{"formula": "Ca6N3IF2", "sg": "P-3m1", "xc": "r2SCAN meta-GGA", "in-plane electron effective mass m*ab [m_0]": 0.50, "me*[001] [m_0]": 0.54}
{"formula": "cubic Ba2BiHgO6", "sg": "Fm-3m", "xc": "r2SCAN meta-GGA", "formation energy from the elements [eV atom⁻¹]": -1.65}
{"formula": "KAlBi", "sg": "P21/c", "xc": "r2SCAN meta-GGA", "net spin moment [μB per atom]": 0.00}
{"formula": "orthorhombic-I ZrO2", "sg": "Pbca", "case": "Cl on O's site, site 8c at 0.13 0.71 0.37", "xc": "HSE06 hybrid DFT", "remark": "further charges may be stable", "transition level ε(0/+) measured from the VBM [eV]": 4.99, "transition level ε(0/+) measured down from the CBM [eV]": 0.39}